Compound; Space group; System; Functional; Remark; Result
ordered Ba0.1Sr0.6Ca0.3; P-1, triclinic; -; r²SCAN; -; magnetic moment 0.04 Bohr magnetons per atom
Tl3K3GeBr8; R-3m, rhombohedral; -; r²SCAN+rVV10 shifted to the HSE06 gap; -; "static refractive index n(0) 1.91; ε∞ 3.66; index of refraction n for 589 nm light 1.98; zero-frequency electronic birefringence Δn(0) 0.034; birefringence Δn at 589 nm 0.040; Abbe's number 18"
RhHfSi2; Pnma, orthorhombic; -; r²SCAN; -; "Hf-site Vzz -7.99 ×10²¹ V/m²; EFG asymmetry parameter η at the Hf site 0.19; magnitude of CQ(Hf) 651 MHz; highest Hf NQR frequency 139 MHz; Rh-site Vzz 1.39 ×10²¹ V/m²; EFG asymmetry parameter η at the Rh site 0.81"
Tl2SbOF5; I4mm, tetragonal; -; r²SCAN+SOC; -; "spin-splitting energy ΔE (VB) 0.00 meV; energy separation of the spin-split conduction bands 0.00 meV; linear spin-splitting coefficient of the conduction band 0.10 eV Å"
PdGe2O6; P-31m, trigonal; temperature: 300; Boltzmann equation in r²SCAN; -; "directionally averaged lattice contribution to the thermal conductivity at 300 K (DFT, r2SCAN) 37.7 W/m-K; lowest principal lattice thermal conductivity at 300 K from the phonon Boltzmann equation with r2SCAN force constants 36.82 W/m-K; ratio of largest to smallest principal lattice thermal conductivity at 300 K from the phonon Boltzmann equation at the r²SCAN level 1.07; mean relative phonon linewidth at 300 K (BTE, r2SCAN) 0.72 %; fractional contribution of intermode tunnelling to κph at T = 300 K from the phonon Boltzmann equation in r2SCAN 1.01 %"
Sc4Ru2NiGa; R-3m; -; r²SCAN+SOC; -; mean density of states in a window of roughly ±0.4 eV centred on EF 0.499 states/eV per atom
Sn4Ge5Si5; R3m, rhombohedral; (0001)-plane biaxial strain: +2%; r²SCAN; -; out-of-plane strain ε⊥ for the (0001) orientation -0.802 %
PtRhMg4Si2; P-6m2, hexagonal; -; PBEsol+SOC; -; "superconducting Tc (mu* = 0.10) 0.00 K; superconducting Tc (mu* = 0.16) 0.00 K"
Ga2Zn2ScTh; P-3m1, trigonal; -; r²SCAN; -; "plasma energy 3.55 eV; RMS Fermi velocity 4.60 ×10⁵ m/s; ρ·λ 19.1 ×10⁻¹⁶ Ω m²; minimum plasma frequency 2.98 eV; plasma frequency along the direction where it is highest 3.80 eV; ρλ along the most favorable axis 17.2 ×10⁻¹⁶ Ω m²"
β-Al0.25In0.25Ga1.5O3/β-Al0.5In0.5GaO3 on β-Ga2O3(010); -; -; a dielectric-dependent hybrid+SOC; this method failed a lab check: barrier for holes; VBO (β-Al0.25In0.25Ga1.5O3 relative to β-Al0.5In0.5GaO3) -0.205 eV
MgS2; Pa-3, cubic; -; GGA-PBEsol; -; incompressibility 66 GPa
AlGa4N4Sb; R3m, rhombohedral; -; r²SCAN; -; min. optical phonon freq. at Γ (imag. as negative) 33.10 1/cm
C11H11Fe2NO7S2; P-1, triclinic; -; r²SCAN+rVV10; -; "per-atom electron population of the occupied N(2p) states 3.5; occupied N 2p band center relative to the valence band maximum -4.27 eV; per-atom electron population of the occupied H(1s) states 0.7; occupied H 1s band center relative to the valence band maximum -5.47 eV; per-atom electron population of the occupied Fe(3d) states 6.9; occupied Fe 3d band center relative to the valence band maximum -1.96 eV"
Al2Pd5Sc; I4/mmm, tetragonal; -; r²SCAN; -; V/N 14.9 Å³/atom
Zr2GeC MAX phase; P63/mmc, hexagonal; -; r²SCAN; -; V/N 16.6 Å³/atom
RhPdSe4; P2/m, monoclinic; -; r²SCAN+rVV10; -; D(EF) 0.27 per eV per atom